Computed values

At the PET-OMat-S (machine-learned potential) level, Ga3B3As4Sb2 (space group No. 156) shows an elastic constant C44 of 40.69 GPa, a Poisson's ratio (Hill average) of 0.261, a Vickers hardness (empirical estimate) of 6.282 GPa, a longitudinal speed of sound in a polycrystal of 4.908 km/s, a transverse speed of sound in a polycrystal of 2.790 km/s and an elastic Debye temperature of 338.4 K.
At the r2SCAN+U level, NiSnO3 (space group No. 161) shows a density of 6.79 g/cm³.
At the r2SCAN with spin–orbit coupling level, MoMnFe4 (space group F-43m) shows an orbital moments (spins along a, Mo) of -0.007 μB and an orbital moments (spins along a, Fe) of 0.036 μB.
At the r2SCAN level, Sc2ZrIr (space group Cmcm) shows a unscreened plasma energy of free electrons of 2.96 eV, a least unscreened plasma energy over polarisations of 1.86 eV, a lowest plasmon of 13.78 eV, a plasmonic quality −ε1/ε2 at 633 nm of 0.02, a sunlight absorbed by an opaque piece of 44 % and a daylight through a 10 nm film of 25 %.
According to r2SCAN, Fe2Pd3Au (space group No. 123) has an elastic constant (C11) of 243 GPa, an elastic constant (C12) of 115 GPa, an elastic constant (C13) of 152 GPa, an elastic constant (C33) of 223 GPa, an elastic constant (C44) of 66.8 GPa and an elastic constant (C66) of 29.5 GPa.
According to r2SCAN+rVV10, Pt2IrSe6 (space group C2/m) has an elastic constant (C44) of 22.3 GPa, an elastic constant (C55) of 41.2 GPa, an elastic constant (C66) of 19.4 GPa, an elastic constant (C15) of 20.8 GPa, an elastic constant (C25) of 19.9 GPa and an elastic constant (C35) of 20.6 GPa.
At the r2SCAN level, Ca3NiMnO6 (space group No. 167) (-3.6% isotropic strain within the (11-20) plane) (remark: not the ground state) shows an onset of strong absorption (10 per μm) of 3.219 eV, an extinction coefficient at 589 nm of 0.007, a refractive index at 193 nm of 1.977 and an extinction coefficient at 193 nm of 0.791.
At the r2SCAN level, a (102)-oriented BaBi2Nb2O9 surface (space group No. 139) (NbO3 termination above Bi, from the bulk band edges) shows a surface ionization energy of 4.65 eV.